Computed values

r²SCAN predicts that Li8Ge [I4/mmm] has an energy of formation of -0.14 eV per atom. HSE06 predicts that Hg₄O₂STe [No. 8] has a volume of 22.8 Å³ per atom. HSE06 predicts that LiSmGe (lithium samarium germanide) [No. 189] has a undoped conductivity over relaxation time (300 K) of 6.0 ×10¹⁸ per Ω m s, a undoped conductivity over relaxation time (600 K) of 12 ×10¹⁸ per Ω m s and a undoped conductivity over relaxation time (900 K) of 17 ×10¹⁸ per Ω m s. r2SCAN+rVV10 gives Ca₃AlAs₃ (calcium aluminum arsenide) [No. 62] a density of 3.63 g/cm³, an energy above competing phases of -28 meV/atom and a cohesive energy of 4.07 eV/atom. r²SCAN gives TiPt2Cu [I4/mmm] a permittivity at 633 nm (ε1) of 13 and a permittivity at 633 nm (ε2) of 30. r2SCAN+rVV10 predicts that amorphous 66.3SnO₂-14.1Ga₂O₃-8.6In₂O₃-11ZnO (mol%) (remark: a learned potential made the glass) has an electronic dielectric constant of 4.24 and a static dielectric constant of 16.6. r²SCAN gives intermetallic Ba₂Au [No. 164] (+4.5% shear strain between [11-20] and [0001]) a lowest optical phonon at the zone centre (negative if imaginary) of 56.56 cm⁻¹. r2SCAN with HSE06's shift predicts that a-Ge₄₁As₂₀Te₃₁Se₈ (remark: a learned potential made the glass) has a refractive index at 1550 nm of 4.342. r²SCAN predicts that TiV₂Mo₃B₄ (titanium vanadium molybdenum boride) [No. 38] has a field gradient Vzz (Ti) of -1.21 ×10²¹ V/m², a field gradient's asymmetry (Ti) of 0.31, a quadrupole coupling size (Ti) of 7.25 MHz, a highest NQR line (Ti) of 1.54 MHz, a field gradient Vzz (V) of 0.10 ×10²¹ V/m² and a field gradient's asymmetry (V) of 0.92. r2SCAN+rVV10 gives P-copper tungsten sulfide a mean electron mass of 1.10 electron masses. r2SCAN+U predicts that spinel Mn ferrite has an electrons per atom (filled shells, Mn 3d) of 5.2, a band centre from the valence band top (filled shells, Mn 3d) of -2.48 eV, an electrons per atom (filled shells, Fe 3d) of 5.7, a band centre from the valence band top (filled shells, Fe 3d) of -6.38 eV, an electrons per atom (filled shells, O 2p) of 5.2 and a band centre from the valence band top (filled shells, O 2p) of -3.81 eV. r²SCAN gives KPt₂S₃ (potassium platinum sulfide) [No. 166] a mean Bader basin volume (K) of 22.5 Å³, a mean Bader basin volume (Pt) of 20.0 Å³ and a mean Bader basin volume (S) of 25.4 Å³.